Crystal, Symmetry, System, measured, Theory, Calculated band gap [eV]
NaAlTe2, I-42d, -, -, HSE06, 3.09
lead fluosilicate, R-3, -, -, r2SCAN, 6.71
LiRuSe2, Cm, spin-unpolarized, -, r2SCAN, 0.00
Ra2PbMoO6, I4/m, -, -, HSE06, 2.28
In2Se2S, Cm, -, -, DD-RSH-CAM with spin-orbit coupling, 1.78
NaCl-type cadmium(II) sulfide, -, -, "CdS (phase not stated): band gap = 2.4 eV (direct, bulk)", GW (G0W0@PBE), 1.27
calcium nitride fluoride, Fd-3m, -, -, HSE06, 3.00
B2NAs, P-4m2, -2% biaxial strain parallel to (001), -, HSE06, 0.74
ICl, P21/c, -, -, HSEsol, 2.89
SrCaCu2P2, P63/mmc, -, -, HSE06, 0.34
CdZnTe2, P-4m2, -, -, MS2, 1.19
PbTiGeO5, Aem2, -, -, HSE06, 3.69